Computed values

| Crystal | Space group | Functional | Remark | Total magnetic moment [μB per formula unit] |
|---|---|---|---|---|
| VSn2S3Se3 | Cm | PBE+D3(BJ) | another spin order may be lower | 0.62 |